First-principles data

* Ba5NbN5 (Pbcm): r²SCAN G-modulus 23.3 GPa, Young modulus 62.5 GPa, Poisson's ratio 0.34, theoretical density 5.77 g/cm^3, incompressibility K 66.2 GPa, universal elastic anisotropy index 0.20
* Cu3 Sr2 Zn1 (Fmmm): r²SCAN G-modulus 20.0 GPa, Young modulus 52.7 GPa, Poisson's ratio 0.32, theoretical density 5.22 g/cm^3, incompressibility K 46.0 GPa, universal elastic anisotropy index 0.14
* Ag3 Ca2 Sr1 (P4/mmm): r²SCAN G-modulus 15.8 GPa, Young modulus 41.6 GPa, Poisson's ratio 0.31, theoretical density 5.13 g/cm^3, incompressibility K 36.9 GPa, universal elastic anisotropy index 0.04
* Cd6Zn(SH)S6Cl (Pm): r2SCAN+rVV10 G-modulus 14 GPa, Young modulus 37 GPa
* S8 Tl1 V5 (Cm): r²SCAN G-modulus 40.7 GPa, Young modulus 101 GPa, Poisson's ratio 0.25, theoretical density 4.63 g/cm^3, incompressibility K 65.3 GPa, universal elastic anisotropy index 0.35 [expt.: S8 Tl1 V5 (C2): density = 4.9 g/cm³ (measured density)]
* Sr2Ru3O8 (C2/m): r²SCAN G-modulus 30 GPa, Young modulus 85 GPa
* beta-vanadium(V) oxide: r2SCAN+U G-modulus 38 GPa, Young modulus 90 GPa
* C4H10ClNO (P-1): r2SCAN+rVV10 G-modulus 6.1 GPa, Young modulus 16.0 GPa, Poisson's ratio 0.32, theoretical density 1.38 g/cm^3, incompressibility K 12.6 GPa, universal elastic anisotropy index 2.6
* Gd5Y3O12 (I212121): r2SCAN+rVV10 G-modulus 61 GPa, Young modulus 160 GPa
* As2 Hg1 (P41212): r²SCAN G-modulus 22 GPa, Young modulus 56 GPa
* Ca4 N1 Zn2 (I41/amd): r²SCAN G-modulus 26.3 GPa, Young modulus 65.5 GPa, Poisson's ratio 0.24, theoretical density 3.07 g/cm^3, incompressibility K 41.8 GPa, universal elastic anisotropy index 0.38
* Ge1 Si2 Ti5 (I4/mcm): r²SCAN G-modulus 90.4 GPa, Young modulus 223 GPa, Poisson's ratio 0.23, theoretical density 4.91 g/cm^3, incompressibility K 136 GPa, universal elastic anisotropy index 0.30
* Er2CuSb4 (P-4m2): r²SCAN G-modulus 37 GPa, Young modulus 95 GPa
* Ca1 Co2 Ga3 (P6/mmm): r²SCAN G-modulus 59.5 GPa, Young modulus 149 GPa, Poisson's ratio 0.25, theoretical density 6.37 g/cm^3, incompressibility K 98.4 GPa, universal elastic anisotropy index 0.07
* Ca5Au4 (P21/c): r²SCAN G-modulus 16.9 GPa, Young modulus 45.1 GPa, Poisson's ratio 0.33, theoretical density 6.96 g/cm^3, incompressibility K 44.3 GPa, universal elastic anisotropy index 0.38
* Al2 Mn3 Si1 (C2/m): r²SCAN G-modulus 88 GPa, Young modulus 209 GPa
* Nb2Fe3Al (P63/mmc): r²SCAN G-modulus 89.9 GPa, Young modulus 228 GPa, Poisson's ratio 0.27, theoretical density 7.58 g/cm^3, incompressibility K 164 GPa, universal elastic anisotropy index 0.62
* TlFeTe2 (I-4m2): r2SCAN+rVV10 G-modulus 11 GPa, Young modulus 31 GPa
* N4 Sc1 Ti3 (Pm-3m): r²SCAN G-modulus 194 GPa, Young modulus 471 GPa
* Ir1 Mn3 Zr2 (R-3m): r²SCAN G-modulus 90.0 GPa, Young modulus 219 GPa, Poisson's ratio 0.22, theoretical density 9.14 g/cm^3, incompressibility K 128 GPa, universal elastic anisotropy index 0.22
* In1 Pt1 Y4 (F-43m): r²SCAN G-modulus 28.8 GPa, Young modulus 75.6 GPa, Poisson's ratio 0.31, theoretical density 6.77 g/cm^3, incompressibility K 66.4 GPa, universal elastic anisotropy index 0.00
* C1 Ga2 N1 Nb4 (P-3m1): r²SCAN G-modulus 96.0 GPa, Young modulus 248 GPa, Poisson's ratio 0.29, theoretical density 7.89 g/cm^3, incompressibility K 197 GPa, universal elastic anisotropy index 0.53
* MnFeGa (Pnma): r²SCAN G-modulus 70 GPa, Young modulus 177 GPa
* Ga1 Sc6 Sn2 (P-62m): r²SCAN G-modulus 45.5 GPa, Young modulus 113 GPa, Poisson's ratio 0.24, theoretical density 4.62 g/cm^3, incompressibility K 73.0 GPa, universal elastic anisotropy index 0.26